Computed values

We ran PBE0 on a H–vacancy defect pair (H_i–V_Ge) in rutile germanium oxide (P42/mnm, #136) (remark: v_Ge–H_i can rearrange into a lower defect; v_Ge can rearrange into a lower defect) and found that its binding energy (positive if they attract) (v_Ge(-3) + H_i(+1) → v_Ge–H_i(-2)) is 3.15 eV.
We ran hybrid DFT (HSE06) on a Mg–La defect pair (Mg_Hf–La_Hf) in monoclinic hafnium dioxide (P21/c, #14) (remark: the host may rearrange around La_Hf–Mg_Hf(0)) and found that its binding energy (positive if they attract) (between neutral defects) is 1.11 eV.